At the r²SCAN+rVV10 level, C12H12Br4CuN2 [P-1] shows an electron density-of-states effective mass of 7.8 mₑ, a Nc at 300 K of 5.5e+20 cm^-3, a spacing of the two lowest conduction bands in the spin channel of the CBM of 1.42 eV, an energy offset to the CBM of the other spin channel of 1.39 eV, an effective mass of a hole (m*h) of 25 mₑ and a hole DOS mass mdh of 7.3 mₑ.
At the r²SCAN + spin-orbit coupling level, holes in BaCuSF [P4/nmm] shows a maximum S²σ/τ at 300 K of 14 ×10¹⁰ W/(m K² s), a maximum S²σ/τ at 600 K of 26 ×10¹⁰ W/(m K² s) and a maximum S²σ/τ at 900 K of 35 ×10¹⁰ W/(m K² s).
According to rev-vdW-DF2, neutral Al_Ga (next to 3 P and 1 Sb) in Ga4Al2P3Sb3 [Pm] (periodic cell with 24 atoms) has a computed energy gap between occupied and unoccupied states of 0.054 eV.
At the DFT-HSE06 level, La on Zr's site next to Y on Zr's site in monoclinic ZrO2 [P21/c] shows a metastable E(0/-1) - E_VBM of 1.23 eV, a metastable E_CBM - E(0/-1) of 3.98 eV, a metastable E(-1/-2) - E_VBM of 0.94 eV and a metastable E_CBM - E(-1/-2) of 4.27 eV.
At the DFT-r2SCAN level, LaIr2B2N [I4/mmm] shows an imaginary part of the interband dielectric function at 0.5 eV of 18, an imaginary part of the interband dielectric function at 0.75 eV of 14, an imaginary part of the interband dielectric function at 1 eV of 10, an imaginary part of the interband dielectric function at 1.25 eV of 11, an imaginary part of the interband dielectric function at 1.5 eV of 11 and an imaginary part of the interband dielectric function at 2 eV of 13.
According to optB88-vdW, In5Ga2As2Sb5 [R3m] has an electronic density of states near the Fermi level (within about 0.4 eV) of 0.069 states/eV per atom.
According to DFT-PBEsol, MoRuGe [P-6m2] has a compression modulus of 255 GPa.
At the DFT-r2SCAN level, Cs4Al2O4(O2) [P-1] shows a magnetization M of 0.00 μ_B/atom.
At the DFT-r2SCAN level, TbIr4B4 [P42/n] shows an abs. cross section per particle volume (small sphere in water, 400–700 nm) of 11 μm²/μm³ and an abs. cross section per particle volume (small sphere in water, 700–1350 nm) of 4.9 μm²/μm³.
At the DFT-r2SCAN level, BaBe2As2 [I4/mmm] shows a V/N of 19.8 Å^3/atom.
At the DFT-r2SCAN level, Ag6ZnSb [P-1] shows an abs. cross section per particle volume (small sphere in water, 400–700 nm) of 16 μm²/μm³ and an abs. cross section per particle volume (small sphere in water, 700–1350 nm) of 4.0 μm²/μm³.
At the DFT-r2SCAN level, Li9Al4Sn5 [P-3m1] shows a computed energy band gap of 0.00 eV.
According to DFT-r2SCAN, Ca3WO6 [R-3] has a vibrational free energy F_vib at T = 50 K of 64 meV per atom, a vibrational free energy F_vib at T = 100 K of 63 meV per atom, a vibrational free energy F_vib at T = 200 K of 55 meV per atom, a vibrational free energy F_vib at T = 298 K of 39 meV per atom, a vibrational free energy F_vib at T = 600 K of -47 meV per atom and a vibrational free energy F_vib at T = 1000 K of -216 meV per atom.
At the DFT-r2SCAN level, MnNi9Cu2 [P4/mmm] shows a G of 90.4 GPa, a tensile modulus of 236 GPa, a Poisson ratio (ν) of 0.30, a D_calc of 9.06 g/cc, a bulk modulus B of 199 GPa and an elastic anisotropy index Aᵁ of 1.2.
At the DFT-r2SCAN level, MgRh2Si [Fm-3m] shows an occupation n_4d per Rh atom of 8.6, a normalized first moment of the occupied Rh 4d projected density of states about EF of -3.52 eV, an occupation n_3p per Si atom of 3.0 and a normalized first moment of the occupied Si 3p projected density of states about EF of -5.15 eV.
According to r²SCAN+rVV10, Ba8As5F [I-4] has an in-plane (ab) electron effective mass of 0.92 mₑ and an electron effective mass along c of 0.27 mₑ.
At the DFT-r2SCAN level, La5Ru [C2/m] shows an elastic constant C46 of -5.5 GPa.
According to r²SCAN shifted to the HSE06 gap, K2InGaF6 [R-3] has a refractive index at 589 nm (E ⊥ c) of 1.63 and a refractive index for 589 nm light polarised parallel to the c-axis of 1.66.
At the DFT-r2SCAN level, Ni3Ga7 [Im-3m] shows a root-mean-square displacement of Ni along one axis at 0 K of 0.041 Å and a root-mean-square displacement of Ga along one axis at 0 K of 0.046 Å.
At the DFT-r2SCAN level, Ba6NiBi2 [Amm2] shows a magnetization M of 0.00 μ_B/atom.
According to r²SCAN+rVV10, Na2Hf(OH)6 [R-3] has a computed energy band gap of 5.31 eV.
At the DFT-HSE06 level, the Ba 3d5/2 XPS peak of hexagonal antiperovskite Ba3BiN shows a binding energy relative to the valence band maximum of 775.37 eV.
According to r²SCAN+rVV10, Pbam Ti9Se2(010) on P-3m1 La2O3(0001) (remark: this method failed a lab check: work of separation) has an ideal work of separation (W_sep) of 1.55 J m-2.
At the r²SCAN+rVV10 level, K2SnTe3 [Cmce] shows an elastic constant C44 of 12.7 GPa, an elastic constant C55 of 11.4 GPa and an elastic constant C66 of 5.8 GPa.
According to DFT-r2SCAN, Na2Pt3P [R-3m] has a logarithmic moment ω_log of the Eliashberg spectral function at the r2SCAN level of 13.2 meV, a r2SCAN London penetration depth λL in the clean limit of 45 nm, a ξ_clean of 1863 nm and a r2SCAN product λ⟨ω²⟩ of EPC constant and mean square phonon frequency of 130 meV².
At the DFT-r2SCAN level, Ag4Zn4Al [I4/mmm] shows an imaginary part of the interband dielectric function at 3 eV of 9.2 and an imaginary part of the interband dielectric function at 5 eV of 2.8.
According to PET-MAD-S 1.6 (machine-learned potential), SnGe3C8 [P3m1] has a stiffness matrix element C44 of 127.7 GPa, a νH of 0.236, an empirically estimated Vickers hardness of 18.72 GPa, an aggregate compressional wave velocity VP of 7.942 km/s, a polycrystalline shear wave velocity of 4.668 km/s and a ΘD (elastic) of 703.0 K.
At the DFT-r2SCAN level, Sr2PtCu3Ga4 [P-4m2] shows a spectral extent of optical hyperbolicity of 0.00 eV and a ⟨ε2^inter⟩ (800–2500 nm) of 42.
At the r²SCAN with HSE06 band edges level, Ti on In's site in In2Ti2O7 [C2/m] (remark: further charges may be stable) shows a ZPL for capture of a valence-band hole (initial charge state 0) of 3.94 eV, a lattice relaxation energy for hole capture by the 0 charge state of 0.91 eV, an average phonon energy for hole capture in charge state 0 of 83 meV, a lower bound on the Huang–Rhys factor S for hole capture in charge state 0 of 11.0 and an emission maximum assuming radiative hole capture by a center of charge 0 of 3.03 eV.
According to DFT-r2SCAN, Al4SiO8 [C2/m] (evaluated at temperature T = 600 K) has a lattice contribution to the thermal conductivity parallel to a of 7.7 W/(m·K), a κ_lat (b axis) of 18 W/(m·K) and a κL,c of 9.9 W/(m·K).
At the r²SCAN+rVV10 shifted to the HSE06 gap level, Rb3NaPa2Te6 [C2/m] shows a computed offset of the absorption onset above the band gap of 0.39 eV, an absorption threshold for vertical transitions at α = 10 μm⁻¹ of 3.80 eV, an optical absorption coefficient for vertical transitions at a wavelength of 589 nm of 0.00 per μm and a photovoltaic efficiency limit of a 0.5 μm film from direct optical transitions of 5.3 %.
At the HISS level, the (100) facet of K2PtH4 [P42/mnm] (8.3 Å thick layer) shows a valence band maximum below the vacuum level of 5.84 eV.